AgTlTe (space group Pnma) / PBEsol / B0: 46 GPa
Li2PbS3 (space group Imm2), same cell size and shape as Li2SnS3 / PBEsol / min. optical phonon freq. at Γ (imag. as negative): 56.75 cm-1
Rb4Mg3MnF12 (space group Im-3m) / r2SCAN+U / electron density-of-states effective mass: 0.32 m0 / effective density of states in the conduction band at room temperature: 4.5e+18 cm^-3 / energy offset of the next same-spin conduction band: 2.66 eV / energy offset to the CBM of the other spin channel: 0.35 eV / DOS effective mass m*_DOS (holes): 25 m0 / NV (300 K): 3.1e+21 cm^-3
BaLaAlO4 (space group P212121) / r2SCAN / rms atomic displacement of barium per Cartesian direction at 298 K: 0.085 Å / rms atomic displacement of lanthanum per Cartesian direction at 298 K: 0.070 Å / rms atomic displacement of aluminum per Cartesian direction at 298 K: 0.067 Å / rms atomic displacement of oxygen per Cartesian direction at 298 K: 0.096 Å
inverse trirutile Cr2MoO6, absolute temperature 300 K / r2SCAN+U / 50% quantile of the κL-weighted phonon frequency distribution: 94 cm-1 / 90% quantile of the κL-weighted phonon frequency distribution: 254 cm-1
SiBiTe3, sheet / PBEsol+D3(BJ) / IP: 5.38 eV
InGaBi2 (space group C2/m) / r2SCAN+rVV10 / elastic modulus c44: 23.7 GPa / elastic modulus c55: 19.9 GPa / elastic modulus c66: 22.6 GPa / elastic modulus c15: -9.7 GPa / elastic modulus c25: 4.3 GPa / elastic modulus c35: -3.0 GPa
Se0.58Si0.42 glass / r2SCAN+rVV10 (remark: a learned potential made the glass) / harmonic heat capacity at 500 K: 0.411 J/g·K / harmonic heat capacity at 600 K: 0.418 J/g·K
La12Ni5In (space group Immm) / r2SCAN / EFG Vzz (In): 3.01 ×10²¹ V/m² / EFG asymmetry parameter η at the In site: 0.18 / magnitude of CQ(In): 56.2 MHz / max. NQR freq. (In): 9.34 MHz
Sr6MgRu2O12 (space group C2/m) / r2SCAN / magnetic moment per atom: 0.00 μ_B/atom
Y2MgRu5Si2 (space group P4/mbm) / r2SCAN / optical absorption per unit volume of a small spherical particle in water between 400 and 700 nm: 15 μm²/μm³ / optical absorption per unit volume of a small spherical particle in water between 700 and 1350 nm: 7.9 μm²/μm³
Ga2Al2As3Sb (space group Fmm2) / WC / ΔEf: -0.32 eV/atom
SrCaSn2P2 (space group P4mm) / r2SCAN+rVV10 / EFG Vzz (Sr): 8.73 ×10²¹ V/m² / EFG asymmetry parameter η at the Sr site: 0.00 / magnitude of CQ(Sr): 64.4 MHz / max. NQR freq. (Sr): 10.7 MHz / EFG Vzz (Ca): 2.99 ×10²¹ V/m² / EFG asymmetry parameter η at the Ca site: 0.00
Cu2Cr3HfS8 (space group Pmna), at 600 K / r2SCAN / Λ_median of heat-carrying phonons: 120 nm / median vg of heat-carrying phonons: 2.6 km s⁻¹ / median heat-carrier lifetime: 34 ps
Zr3NbFe8 (space group R3m) / r2SCAN / B0: 143 GPa
SrPdO3 (space group Cmcm) / r2SCAN / nearest-neighbour Pd–O distance: 2.02 Å / nearest-neighbour Sr–O distance: 2.44 Å